* Li$_4$FeNbPo$_2$O$_{12}$ [#1]: r²SCAN sizes of spin moments (with spin-orbit coupling, Fe) 3.65 μB
* CdIn$_4$P$_4$Se [#160]: r²SCAN+rVV10 electron density of states mass 0.080 m_e, effective density of conduction states at 300 K 5.7e+17 per cm³, distance to the next conduction band 0.62 eV, hole mass 0.70 m_e, hole density of states mass 1.4 m_e, effective density of valence states at 300 K 4.1e+19 per cm³
* BiSc$_5$Te$_4$ [#71]: r²SCAN+rVV10 elastic constant (C11) 113 GPa, elastic constant (C12) 19.9 GPa, elastic constant (C13) 72.6 GPa, elastic constant (C22) 170 GPa, elastic constant (C23) 19.4 GPa, elastic constant (C33) 113 GPa
* W$_{0.4}$Ni$_{0.25}$B$_{0.1}$P$_{0.25}$ glass: r²SCAN (remark: a learned potential made the glass; this method failed its lab check) total thermal conductivity at 300 K 3.99 W/(m K), electronic thermal conductivity at 300 K 3.53 W/(m K), vibrational thermal conductivity at 300 K 0.46 W/(m K)
* CrSnO$_4$ [#14], at 600 K: r²SCAN+U lattice thermal conductivity (a) 6.9 W/(m K), lattice thermal conductivity (b) 6.6 W/(m K), lattice thermal conductivity (c) 7.7 W/(m K)
* CoPt$_3$Si$_8$ [#65]: PBEsol lowest optical phonon at the zone centre (negative if imaginary) 60.10 cm⁻¹, electron-phonon coupling constant λ 0.226, electrons' mean free path at 300 K 19.00 nm
* Mg$_2$HgCdSe$_4$ [#121]: r²SCAN + SOC undoped Seebeck coefficient with scattering by density of states (900 K) -803 μV/K
* LiBC (0001) surface [#194]: r²SCAN work function 1.52 eV
* cubic MgSe(100)/trigonal SnSe$_2$(0001) interface: r²SCAN+rVV10 work of separation 0.27 J/m², shortest distance across 3.27 Å, interface dipole -0.15 eV
* At$_4$Cl [#1]: r²SCAN+rVV10 electrons per atom (filled shells, At 6p) 4.9, band centre from the valence band top (filled shells, At 6p) -2.02 eV, electrons per atom (filled shells, Cl 3p) 5.4, band centre from the valence band top (filled shells, Cl 3p) -2.32 eV
* monoclinic K$_2$TeBr$_6$: r²SCAN+rVV10 isochoric specific heat at 298 K 0.320 J/(g K)
* WCo [R-3m]: r²SCAN plasma frequency 1.84 eV, rms Fermi velocity 1.50 ×10⁵ m/s, resistivity times mean free path 24.4 ×10⁻¹⁶ Ω m², lowest plasma frequency 1.67 eV, highest plasma frequency 1.92 eV, resistivity times mean free path along best axis 21.7 ×10⁻¹⁶ Ω m²
* ordered Ga$_{0.75}$Al$_{0.25}$P [#215], Mg-on-Ga substitution: HSE06 transition level above valence band (0/-1) 0.08 eV, transition level below conduction band (0/-1) 2.22 eV
* LaMg$_6$Ag$_4$ (20$\bar{2}$1) surface [#187]: r²SCAN surface energy 0.87 J/m²
* InAgGeS4 [#82], T = 300 K: r²SCAN+rVV10 frequency below which heat is carried (50%) 27 cm-1, frequency below which heat is carried (90%) 75 cm-1
* Sr3In(BO3)3 [R-3], at 300 K: r²SCAN lattice thermal conductivity within one 100 nm grain (a) 1.4 W/(m K), lattice thermal conductivity within one 100 nm grain (b) 1.4 W/(m K), lattice thermal conductivity within one 100 nm grain (c) 1.8 W/(m K)
* V$_3$S [#133]: r²SCAN shear modulus 101 GPa, Young's modulus 263 GPa
* Rh$_2$O$_3$ [#167]: r²SCAN bulk over shear modulus 2.24, longitudinal sound speed 7.10 km/s, transverse sound speed 3.76 km/s, mean sound speed 4.20 km/s, Debye temperature 569 K, minimum lattice thermal conductivity 1.7 W/(m K)
* Co$_{0.72}$Ta$_{0.05}$B$_{0.23}$ glass: r²SCAN (remark: a learned potential made the glass) density 9.073 g/cm³, mean coordination 12.105, mean bond length 2.409 Å, formation energy -0.009 eV/atom
* RbPbCl3 [Pnma]: r²SCAN+rVV10 formation energy -1.79 eV per atom
* PrCo(CN)$_6$ [#194]: r²SCAN vibrational free energy (50 K) 108 meV/atom, vibrational free energy (100 K) 105 meV/atom, vibrational free energy (200 K) 94 meV/atom, vibrational free energy (298 K) 76 meV/atom, vibrational free energy (600 K) -12 meV/atom, vibrational free energy (1000 K) -178 meV/atom
* MgBeS2 [I-42d]: Boltzmann equation in the hybrid HSE06 share of the lattice thermal conductivity that is tunnelling between modes at 300 K by the Boltzmann equation in HSE06 1.01 %, ratio of the best direction's lattice thermal conductivity to the worst's at 300 K by the Boltzmann equation in HSE06 1.21, lattice thermal conductivity in its worst direction at 300 K by the Boltzmann equation in HSE06 21.61 W/(m K), mean width of the phonons, as a share of their frequency, at 300 K by the Boltzmann equation in HSE06 0.58 %, mean lattice thermal conductivity at 300 K by the Boltzmann equation in HSE06 24.57 W/(m K), mean lattice thermal conductivity in HSE06 at 300 K in grains of 20 nm 6.31 W/(m K)
* ordered SnTe$_{0.2}$Se$_{0.8}$ [#12], p-type carriers: r²SCAN + SOC (remark: The undoped crystal's own electrons and holes change the coefficient by 10 μV/K or more up to 10¹⁸ per cm³ at 300 K, up to 10¹⁹ at 600 K and up to 10²⁰ at 900 K, and the second set's often at heavier doping and lower temperature too. Those values, of which some even have their sign reversed, hang on the gap, and on giving electrons and holes the same relaxation time. r2SCAN usually makes a gap too narrow. HSE06 gives these bands a gap of 0.14 eV) highest power factor over relaxation time (with a coefficient of at least 100 microvolt per K, 300 K) 12 ×10¹⁰ W/(m K² s), highest power factor over relaxation time (with a coefficient of at least 100 microvolt per K, 600 K) 53 ×10¹⁰ W/(m K² s)
* Sr$_2$BiNiO$_6$ [#14]: r²SCAN+U magnetic moment 0.10 μB per atom